Calculations on trigonal AuCuSn2 (P-3m1, No. 164) with PBEsol yield a cell volume V of 81.15 Å³, a number of atoms in the cell of 4 and a volume per atom of 20.29 Å³.
Calculations on orthorhombic titanium(III) oxychloride (Pmmn, No. 59) with r²SCAN+rVV10 yield a cell volume V of 101.2 Å³ and a number of atoms in the cell of 6.
Calculations on InGa2P3 (I-4m2) with PET-OMat-S (machine-learned potential) yield a cell volume V (12 atoms) of 271.6 Å³ and a volume per atom of 22.63 Å³.
With PBEsol, we obtain for hexagonal B16Mg7Tm (P6/mmm, No. 191) a cell volume V of 233.8 Å³ and a number of atoms in the cell of 24.
Calculations on rhombohedral InSbTe3 (R3m, No. 160) with r²SCANh yield a cell volume V (hexagonal axes, Z = 3) of 499.3 Å³ and a volume per atom of 33.29 Å³.
With LDA+U, we obtain for KCsClI (P4/mmm) a cell volume V (4 atoms) of 169.1 Å³.
With r²SCAN, we obtain for SrSc2SiO6 (P-1) a cell volume V (Z = 2) of 277.6 Å³.
Calculations on rhombohedral Hg4S2Te3Zn (R3m, No. 160) with LDA yield a cell volume V (hexagonal axes) of 850.3 Å³ and a number of formula units Z of 3.
With optB88-vdW, we obtain for Zr6C2N (P-31m) a cell volume V (9 atoms) of 152.1 Å³.
With r²SCAN, we obtain for hexagonal LiS4Ta2 (P-6m2, No. 187) a cell volume V (Z = 2) of 247.7 Å³.
With HSE06, we obtain for Ge2InNaO6 pyroxene a cell volume V of 508.8 Å³ and a number of atoms in the cell of 40.
With r²SCAN, we obtain for hexagonal Mn3Nb2Si (P63/mmc, No. 194) a cell volume V of 164.0 Å³ and a number of formula units Z of 2.